Computed values

Formula; Space group; System; Functional; Remark; Result
monoclinic hafnium oxide; P2_1/c, no. 14; defect pair of substitutional niobium on the hafnium site and substitutional magnesium on the hafnium site; r²SCAN; -; "association energy ((Mg_Hf-Nb_Hf)^{-} formed from Mg_Hf^{2-} + Nb_Hf^{+}, positive if bound) 0.62 eV; association energy ((Mg_Hf-Nb_Hf)^{2-} formed from Mg_Hf^{2-} + Nb_Hf^{0}, positive if bound) 0.12 eV; association energy ((Mg_Hf-Nb_Hf)^{3-} formed from Mg_Hf^{2-} + Nb_Hf^{-}, positive if bound) -0.36 eV"
A-lanthanum oxide; -; defect pair of an interstitial hydrogen atom and substitutional germanium on the lanthanum site; HSE; the host may rearrange around Ge_La–H_i(0); association energy (neutral pair from neutral constituents, positive if bound) 3.27 eV
HZO; Pc, no. 7; defect pair of an interstitial hydrogen atom and substitutional silicon on the hafnium site, chemically ordered alloy; HSE; -; "association energy (Fermi level at the host's own trapped hole's level, positive if bound) 0.06 eV; association energy (Fermi level in the middle of the gap, positive if bound) 0.75 eV; association energy (neutral pair from neutral constituents, positive if bound) 1.16 eV"
zinc-blende SiGe; F-43m, no. 216; defect pair of a silicon vacancy and substitutional antimony on the silicon site, chemically ordered alloy; HSE; "Sb_Si–v_Si(+1) can rearrange into a lower defect; Sb_Si–v_Si can rearrange into a lower defect"; association energy ((Sb_Si-Vac_Si)^{+} formed from Sb_Si^{+} + Vac_Si^{0}, positive if bound) 0.39 eV
wurtzite gallium nitride; P6_3mc, no. 186; defect pair of substitutional silicon on the gallium site and substitutional phosphorus on the nitrogen site; HSE; -; "association energy (Fermi level at the valence band maximum, positive if bound) -0.20 eV; association energy (Fermi level in the middle of the gap, positive if bound) -0.04 eV; association energy (Fermi level at the conduction band minimum, positive if bound) -0.04 eV; association energy (neutral pair from neutral constituents, positive if bound) -0.04 eV"
diamond cubic Si; Fd-3m; B on Si's site next to P on Si's site; r²SCAN; -; association energy ((B_Si-P_Si)^{0} formed from B_Si^{-} + P_Si^{+}, positive if bound) 0.30 eV
cubic magnesium oxide; Fm-3m, no. 225; defect pair of a magnesium vacancy and a magnesium vacancy; PBE0; v_Mg–v_Mg(-4) may not be converged; association energy ((Vac_Mg-Vac_Mg)^{4-} formed from Vac_Mg^{2-} + Vac_Mg^{2-}, positive if bound) -1.79 eV
bixbyite indium oxide; Ia-3, no. 206; defect pair of an indium vacancy and substitutional zinc on the indium site; r²SCAN; "the host may rearrange around Zn_In–v_In(+1); the host may rearrange around v_In(+1)"; association energy ((Zn_In-Vac_In)^{+} formed from Zn_In^{0} + Vac_In^{+}, positive if bound) 0.87 eV
α-quartz silica; -; defect pair of an interstitial potassium atom and substitutional zirconium on the silicon site; HSE; "the host may rearrange around Zr_Si–K_i(-1); Zr_Si–K_i(-1) may not be converged; the host may rearrange around K_i(-1)"; association energy (Fermi level at the conduction band minimum, positive if bound) 0.13 eV
alpha-alumina; -; defect pair of an aluminum vacancy and substitutional nitrogen on the oxygen site; r²SCAN; "N_O–v_Al can rearrange into a lower defect; v_Al can rearrange into a lower defect"; "association energy ((N_O-Vac_Al)^{0} formed from N_O^{0} + Vac_Al^{0}, positive if bound) 3.11 eV; association energy ((N_O-Vac_Al)^{-} formed from N_O^{0} + Vac_Al^{-}, positive if bound) 2.15 eV; association energy ((N_O-Vac_Al)^{3-} formed from N_O^{0} + Vac_Al^{3-}, positive if bound) 0.17 eV"
4H-silicon carbide; P6_3mc, no. 186; defect pair of the carbon self-interstitial and substitutional vanadium on the silicon site; HSE; -; "association energy ((V_Si-C_i)^{3+} formed from V_Si^{+} + C_i^{2+}, positive if bound) 0.94 eV; association energy ((V_Si-C_i)^{2+} formed from V_Si^{+} + C_i^{+}, positive if bound) 1.60 eV; association energy ((V_Si-C_i)^{+} formed from V_Si^{0} + C_i^{+}, positive if bound) 1.84 eV; association energy ((V_Si-C_i)^{0} formed from V_Si^{0} + C_i^{0}, positive if bound) 2.17 eV; association energy ((V_Si-C_i)^{-} formed from V_Si^{-} + C_i^{0}, positive if bound) 2.13 eV"
β-gallium oxide; -; defect pair of substitutional sulfur on the oxygen site and substitutional aluminum on the gallium site; HSE; -; "association energy (Fermi level in the middle of the gap, positive if bound) -0.18 eV; association energy (Fermi level at the conduction band minimum, positive if bound) -0.18 eV; association energy (neutral pair from neutral constituents, positive if bound) -0.18 eV"
zinc-blende GaAs; F-43m; Cu on Ga's site next to O on As's site; r²SCAN; -; "association energy ((Cu_Ga-O_As)^{0} formed from Cu_Ga^{-} + O_As^{+}, positive if bound) 0.89 eV; association energy ((Cu_Ga-O_As)^{-} formed from Cu_Ga^{2-} + O_As^{+}, positive if bound) 1.17 eV"
cubic cuprous oxide; Pn-3m, no. 224; defect pair of an interstitial hydrogen atom and substitutional sodium on the copper site; HSE; "Na_Cu–H_i(-1) is lower with its parts further apart; the host may rearrange around H_i(-1)"; association energy ((Na_Cu-H_i)^{-} formed from Na_Cu^{0} + H_i^{-}, positive if bound) 0.15 eV
cubic yttrium oxide; Ia-3, no. 206; defect pair of an interstitial hydrogen atom and substitutional hafnium on the yttrium site; r²SCAN; -; "association energy ((Hf_Y-H_i)^{2+} formed from Hf_Y^{+} + H_i^{+}, positive if bound) -0.22 eV; association energy ((Hf_Y-H_i)^{0} formed from Hf_Y^{+} + H_i^{-}, positive if bound) 0.33 eV; association energy ((Hf_Y-H_i)^{-} formed from Hf_Y^{0} + H_i^{-}, positive if bound) 0.19 eV"
beta-silicon nitride; -; defect pair of substitutional germanium on the silicon site and substitutional carbon on the nitrogen site; HSE; some electrons of C_N–Ge_Si(-3) may be the host's own; association energy ((C_N-Ge_Si)^{3-} formed from C_N^{-} + Ge_Si^{2-}, positive if bound) -1.01 eV